Computed values

Calculations on Mg on Hf's site next to Si on Hf's site in HfZrO4 in Pc (an ordered alloy) with r2SCAN (remark: some electrons of Mg_Hf–Si_Hf(-4) may be the host's own; Mg_Hf–Si_Hf(-4) may not be converged; some electrons of Si_Hf(-2) may be the host's own) yield a binding energy for (Mg_Hf-Si_Hf)^{-4} from Mg_Hf^{-2} + Si_Hf^{-2} (positive means attraction) of -0.05 eV.
With HSE06, we obtain for the hafnium-vacancy pair (Hf_Si–V_Si) in α-quartz SiO2 in P3_221 (remark: Hf_Si–v_Si(-4) can rearrange into a lower defect; Hf_Si–v_Si(-4) has rearranged away from the named sites; Hf_Si–v_Si(-4) may not be converged; Hf_Si–v_Si can rearrange into a lower defect; v_Si(-4) may not be converged) a binding energy for (Hf_Si-V_Si)^{-4} from Hf_Si^{0} + V_Si^{-4} (positive means attraction) of 1.60 eV.
Calculations on F on O's site next to interstitial O in alpha-Al2O3 in R-3c with PBE0 (remark: the host may rearrange around F_O–O_i(+1)) yield a binding energy for (F_O-O_i)^{+1} from F_O^{+1} + O_i^{0} (positive means attraction) of 0.44 eV.
With PBE0, we obtain for the aluminum-tantalum pair (Al_Hf–Ta_Hf) in ferroelectric orthorhombic HfO2 (remark: some electrons of Al_Hf–Ta_Hf(-5) may be the host's own; Al_Hf–Ta_Hf(-5) may not be converged; some electrons of Ta_Hf(-4) may be the host's own) a binding energy for (Al_Hf-Ta_Hf)^{-5} from Al_Hf^{-1} + Ta_Hf^{-4} (positive means attraction) of -0.28 eV.
Calculations on the hafnium-magnesium pair (Hf_Al–Mg_Al) in wurtzite AlN with HSE06 yield a binding energy for EF at the VBM (positive means attraction) of 0.17 eV, a binding energy for EF at midgap (positive means attraction) of 0.62 eV, a binding energy for EF at the CBM (positive means attraction) of 0.04 eV and a binding energy for neutral defects (positive means attraction) of 4.88 eV.
Calculations on the germanium-tellurium pair (Ge_Si–Te_Si) in diamond cubic Si with HSE06 yield a binding energy for EF at the VBM (positive means attraction) of 0.07 eV, a binding energy for EF at midgap (positive means attraction) of 0.07 eV, a binding energy for EF at the CBM (positive means attraction) of 0.04 eV and a binding energy for neutral defects (positive means attraction) of 0.04 eV.
Calculations on a vacancy of In next to a vacancy of O in bixbyite In2O3 in Ia-3 with PBE0 (remark: the host may rearrange around v_In–v_O(+2)) yield a binding energy for (V_In-V_O)^{+2} from V_In^{0} + V_O^{+2} (positive means attraction) of 1.34 eV.
Calculations on the arsenic-gallium pair (As_Si–Ga_Si) in 4H-SiC in P6_3mc with HSE06 yield a binding energy for (As_Si-Ga_Si)^{0} from As_Si^{+1} + Ga_Si^{-1} (positive means attraction) of 0.46 eV.